DFT-HSE06 gives NaLiPb₂Cl₆ (space group R3) a theoretical lowest direct bandgap of 5.22 eV, a theoretical SOC-corrected band gap of 4.06 eV and a theoretical lowest direct energy gap with spin–orbit effects of 4.17 eV.